orthorhombic Rb2NaTaSe4 in Fddd, #70 by r²SCAN+rVV10 -> cell volume (64 atoms) 2213 Å³, volume per atom 34.58 Å³
orthorhombic Ta2NbC3 in Immm, #71 by PET-MAD-S 1.6 (machine-learned potential) -> cell volume 134.0 Å³, number of formula units Z 2